- Sr2Pt2Si3Ge3 [C2, #5]: SG4 unit cell volume 382.6 Å³, number of atoms in the cell 20, volume per atom 19.13 Å³
- MgZrTe2 [P63/mmc, #194]: r2SCANh conventional cell volume (8 atoms) 200.9 Å³, volume per atom 25.11 Å³
- Bi2PdO4 [I4cm, #108]: r2SCAN meta-GGA cell volume (28 atoms) 462.6 Å³
- Ga3YN4 [R3m, #160]: r2SCAN meta-GGA unit cell volume (hexagonal axes) 310.4 Å³, number of atoms in the cell 24, volume per atom 12.93 Å³
- SnGe3Te4 [Pm-3m, #221]: revPBE0 volume of the unit cell (8 atoms) 225.5 Å³
- Sc2SnTe5 [Cm]: r2SCAN+rVV10 unit cell volume (160 atoms) 4915 Å³, volume per atom 30.72 Å³
- Cs3Ta2As4O12Cl [P-1, #2]: r2SCAN meta-GGA unit-cell volume (44 atoms) 880.0 Å³
- Ag2InBS4 [I-4, #82]: DFT (PBEsol) unit cell volume 313.4 Å³, number of atoms in the cell 16